CsSbTeO6 (Imma) was studied in r2SCAN meta-GGA, where its average atomic basin volume of cesium from Bader analysis equals 33.5 Å³, its average atomic basin volume of antimony from Bader analysis equals 8.7 Å³, its average atomic basin volume of tellurium from Bader analysis equals 8.3 Å³ and its average atomic basin volume of oxygen from Bader analysis equals 13.9 Å³. Within r²SCAN+U, BaV2O5 (Pmmn, no. 59) is found to have a V_zz(Ba) of 8.74 ×10²¹ V/m², a quadrupole asymmetry parameter for barium of 0.75, a Ba NQCC (absolute value) of 49.9 MHz, a highest ν_NQR(Ba) of 27.2 MHz, a V_zz(V) of 8.56 ×10²¹ V/m² and a quadrupole asymmetry parameter for vanadium of 0.69. CuMg30TiO32 (P4/mmm, no. 123) was studied in r²SCAN+U, where its spontaneous magnetization equals 0.019 T. Within r2SCAN meta-GGA, KSc5S8 (C2/m, no. 12) is found to have an effective mass of electrons of 1.40 m_0. thulium orthoferrite (Pnma, no. 62) was studied in r²SCAN+U+rVV10 (remark: 4f moments left out), where its maximum magnetic moment on an individual atom equals 3.92 μB, its spontaneous magnetization equals 0.00 T and its energy change from FM to the most stable non-FM ordering equals -207 meV per magnetic atom. As measured, it has a saturation magnetisation of 0.014 T (orthoferrite, weak net moment). Within r²SCAN+rVV10, CaBr2F8 (I422, no. 97) is found to have a formation energy per atom of -1.8 eV atom⁻¹. BaEuAl4O8 (Imm2, no. 44) was studied in r²SCAN shifted to the HSE06 gap, where its computed energy difference ΔE (absorption onset minus band gap) equals 0.25 eV, its direct absorption onset at α = 10 μm⁻¹ equals 8.14 eV, its direct contribution to the absorption coefficient at 589 nm equals 0.00 per μm and its ideal solar cell efficiency for a 0.5 μm thick absorber with direct absorption only equals 9.1 %. Within r2SCAN meta-GGA, Zn4MnOS4 (Cm, no. 8) (at a temperature of 300 K) is found to have a phononic part of the thermal conductivity of 11 W/(m·K), an isotopically pure κ_ph of 11 W/(m·K), a κ_ph with boundary scattering for 100 nm grains of 5.1 W/(m·K), a lattice thermal diffusivity α_L of 5.4 mm²/s, an isochoric volumetric heat capacity of 2.04 MJ/(m³ K) and an anharmonic phonon linewidth as a percentage of phonon frequency (weighted by heat capacity) of 2.4. A thin film exposing the (001) face of sodium monophosphide (roughly 10 angstroms thick) was studied in HSE06 hybrid DFT, where its EA equals 1.2 eV. Within HSE06 hybrid DFT, the (100) surface of Fr2VOF5 (I4mm) (12.7 Å film) is found to have a surface energy of 0.1 J m⁻². Within r2SCAN meta-GGA, CaPd12Bi3 (P4/mmm) is found to have a PDOS(E_F) of calcium 3d orbitals per eV per atom of Ca of 0.062, a PDOS(E_F) of palladium 4d orbitals per eV per atom of Pd of 0.22, a PDOS(E_F) of bismuth 6s orbitals per eV per atom of Bi of 0.029 and a PDOS(E_F) of bismuth 6p orbitals per eV per atom of Bi of 0.46. Within r²SCAN+rVV10, monolayer W0.75Mo0.25Te2 stacked on monolayer HfNBr is found to have an interlayer adhesion energy of 15.2 meV/Å², an interlayer separation of 3.68 angstrom and an interface dipole energy of 0.105 eV. Within r2SCAN meta-GGA, SrYPt4 (F-43m) is found to have a R(450 nm) of 59 %, a R(550 nm) of 57 %, a R(633 nm) of 54 % and a R(650 nm) of 54 %. Within r²SCAN+rVV10, Ti3AuSb5 (Pnma, no. 62) is found to have a formation energy per atom of -0.4 eV atom⁻¹. Cu4ZnFeGe2S8 (Amm2, no. 38) (at a temperature of 600 K) was studied in r2SCAN meta-GGA, where its phononic part of the thermal conductivity equals 3.9 W/(m·K), its isotopically pure κ_ph equals 3.9 W/(m·K), its κ_ph with boundary scattering for 100 nm grains equals 2.3 W/(m·K), its lattice thermal diffusivity α_L equals 1.8 mm²/s, its isochoric volumetric heat capacity equals 2.18 MJ/(m³ K) and its anharmonic phonon linewidth as a percentage of phonon frequency (weighted by heat capacity) equals 5.5. Within r2SCAN meta-GGA, Ag2Au3 (C2/m, no. 12) is found to have an average atomic basin volume of silver from Bader analysis of 15.8 Å³ and an average atomic basin volume of gold from Bader analysis of 18.5 Å³.